Simulation summary

Q: What does PBEsol+DMFT give for Mg1 Pd2 Pt5 in I4/mmm, tetragonal?
A: The electronic specific-heat coefficient γ is 15.600 mJ/(mol K²).

Q: What does PBEsol+DMFT give for Ga1 Pd3 in Pm3̄m, cubic?
A: The electronic specific-heat coefficient γ is 7.068 mJ/(mol K²).